First-principles data

1. KTiSe2 (space group R3m): DFT-PBEsol (remark: another spin order may be lower) magnetic moment per formula unit 0.87 μB
2. Rh2Ni3 (space group I4/mmm): DFT (LDA) net magnetic moment per f.u. 1.50 μ_B
3. FeCo₃Au₃ (space group Cm, no. 8): DFT-PBEsol (remark: another spin order may be lower) magnetic moment per formula unit 7.79 μB
4. Nb₄ReRu₃ (space group Im-3m, no. 229): DFT-PBE magnetic moment 0.00 μB/formula unit
5. La2YNi9 (space group R-3m): DFT (r2SCAN) net magnetic moment per f.u. 0.00 μ_B
6. CoPt4Ni4 (space group I4/mmm): r2SCAN+rVV10 (remark: another spin order may be lower) magnetic moment 6.87 μB per formula unit
7. FeCoB₂ (space group Pmn2₁, no. 31): DFT-PBE magnetic moment per formula unit 1.07 μB
8. LiSm₃SiS₇ (space group P6₃, no. 173): r2SCAN+rVV10 (remark: 4f moments left out) net magnetic moment 0.00 μB per formula unit
9. Pb3InTe4 (space group Fm-3m): r2SCAN+rVV10 magnetic moment 0.00 μB per formula unit
10. La₄In₃Te (space group Pm-3m, no. 221): DFT (r2SCAN) net magnetic moment 0.98 μB per formula unit
11. Ga₃₅BN₃₆ (space group P3m1, no. 156): r2SCANh net magnetic moment 0.00 μB/formula unit
12. CuAu-I-type MnPd: DFT-PBE net moment per formula unit 0.00 μB
13. BiMnVO₅ (space group P-1, no. 2): r2SCAN+U total spin moment per formula unit 0.00 μB
14. PbSbF₇ (space group P2₁, no. 4): DFT (r2SCAN) total spin moment 0.00 μB/formula unit
15. SrMnSi₂ (space group I4/mmm, no. 139): DFT-PBE (remark: another spin order may be lower) total magnetic moment per formula unit 2.11 μB
16. Hf₂V₃Cr (space group R-3m, no. 166): DFT-PBE total magnetic moment 0.00 μB per formula unit